Formula  Space group  Theory  Result
ScNb(PO4)2(SO4)  No. 9  r²SCANh  cell volume (68 atoms) 986.0 Å³
TaPdAu  Imm2  r²SCAN  cell volume (6 atoms) 97.56 Å³
Mn2GaB2  Cmmm  SevenNet-l3i5 (machine-learned potential)  cell volume (10 atoms) 93.29 Å³; volume per atom 9.329 Å³
gold(I) iodide  No. 164  PET-MAD-S 1.6+D3(BJ) (machine-learned potential)  cell volume (Z = 2) 123.2 Å³; volume per atom 30.81 Å³
MgZnHfO4  Cm  r²SCAN  cell volume 179.0 Å³; number of formula units Z 2
3C-silicon carbide  No. 216  Tersoff (force field)  cell volume (8 atoms) 78.38 Å³; volume per atom 9.798 Å³
CdZnSeTe  No. 160  MACE-MPA-0 (machine-learned potential)  cell volume (hexagonal axes) 360.5 Å³; number of formula units Z 3; volume per atom 30.04 Å³
rubidium potassium fluoride (RbK4F5)  No. 12  r²SCAN0  cell volume 385.6 Å³; number of formula units Z 2; volume per atom 19.28 Å³
TiTaW2Si2  Fmm2  r²SCAN+SOC  cell volume (24 atoms) 357.9 Å³; volume per atom 14.91 Å³
CsCrCl3  P63/mmc  GGA-PBEsol  cell volume 265.0 Å³; number of formula units Z 2; volume per atom 26.50 Å³
ordered CdS0.75Se0.25  No. 8  rev-vdW-DF2  cell volume (16 atoms) 429.6 Å³
Sn5SiGe6  P31m  GGA-PBE  cell volume 341.0 Å³; number of formula units Z 1